Simulation summary

Q: What does r2SCAN give for Ag6CuPt7 (Amm2)?
A: The volume of the conventional unit cell is 442.5 Å³ and the number of formula units Z is 2.

Task: estimate the PET-MAD-S 1.6 (machine-learned potential) result for CaYPt4Sn2 (P-6m2).
Answer: cell volume (Z = 1) 163.6 Å³

Q: What does r2SCAN give for Ni4ScZn (F-43m)?
A: The cell volume is 298.9 Å³ and the number of formula units Z is 4.

Q: What does rev-vdW-DF2 give for 2H-tungsten(IV) selenide?
A: The volume of the unit cell (6 atoms) is 123.7 Å³ and the volume per atom is 20.61 Å³.

Task: estimate the r²SCAN+U result for MgV4O10 (P-1).
Answer: unit cell volume 182.0 Å³ and number of atoms in the cell 15

Task: estimate the r²SCAN+rVV10 result for ordered Cd0.2Hg0.4Zn0.4Se (R3m).
Answer: unit cell volume (hexagonal axes) 784.1 Å³ and number of atoms in the cell 30

Task: estimate the r²SCAN+U result for IrO6PuSr (P-31c).
Answer: volume of the unit cell (18 atoms) 273.4 Å³

Task: estimate the PBEsol result for Ag2Ge3HgYb3 (Cm).
Answer: conventional cell volume 734.7 Å³ and number of atoms in the cell 36

Q: What does rev-vdW-DF2 give for CoGe3La (I4mm)?
A: The unit-cell volume is 186.2 Å³, the number of atoms in the cell is 10 and the volume per atom is 18.62 Å³.

Q: What does PBEsol give for AgNaSc2Se2Te2 (P4/mmm)?
A: The conventional cell volume (Z = 1) is 184.7 Å³ and the volume per atom is 23.09 Å³.

Q: What does r²SCAN+rVV10 give for TiIr (Pm-3m)?
A: The cell volume (Z = 1) is 29.77 Å³ and the volume per atom is 14.89 Å³.

Task: estimate the Stillinger-Weber (force field) result for CdHg5S4Te2 (P3m1).
Answer: unit cell volume 330.5 Å³, number of atoms in the cell 12 and volume per atom 27.54 Å³

Q: What does r2SCAN give for AsPdSc (F-43m)?
A: The volume of the conventional unit cell (Z = 4) is 226.3 Å³.

Task: estimate the MACE-MPA-0 (machine-learned potential) result for AgBr6Cs2La (Fm-3m).
Answer: cell volume V 1578 Å³ and number of atoms in the cell 40

Task: estimate the PET-MAD-S 1.6 (machine-learned potential) result for AlInSb2 (R3m).
Answer: unit cell volume (hexagonal axes) 771.5 Å³ and number of formula units Z 6

Q: What does LDA give for GaB2P3 (P3m1)?
A: The conventional cell volume is 83.09 Å³ and the number of atoms in the cell is 6.